DFT results

Task: estimate the DFT (r2SCAN) result for elpasolite Rb2KInF6.
Answer: calculated smallest direct band-gap energy E_g,dir 6.44 eV

Q: What does DFT-PBEsol give for CoNi3H (space group Pm-3m)?
A: The magnetization M is 0.6 μB/atom.

Q: What does GFN1-xTB (tight binding) give for BN (space group Fmm2) (+1% biaxial strain in the (010) plane, other dimensions held)?
A: The strain energy per atom is 6.033 meV/atom and the ⟨σ_∥⟩ (tension positive) is 10.15 GPa.

Task: estimate the DFT (r2SCAN) result for Na5Au3 (space group I4/mcm).
Answer: density 6.36 g/cm³, atomisation energy per atom 2.24 eV atom⁻¹ and density of states at the Fermi level 0.29 per eV per atom

Task: estimate the r2SCAN+D4 result for SbSCl (space group Pmc21).
Answer: magnetization M 0.0 μB/atom

Task: estimate the r2SCAN+D4 result for AgRh(CO3)2 (space group P-31c).
Answer: density 5.06 g/cm³ and energy relative to competing phases -2 meV/atom

Task: estimate the DFT (r2SCAN) result for Cs3Pt2Ge2Br (space group Cmcm).
Answer: formation energy per atom -0.8 eV atom⁻¹

Task: estimate the VASP (HSE06 on PBE+U geometries) result for C–Ge in GaN.
Answer: energy level above the valence-band maximum (VBM) 0.3377 eV, hole capture barrier 0.000737 eV, log10 hole capture coefficient -6.35 cm³/s and luminescence energy E_lum 2.57 eV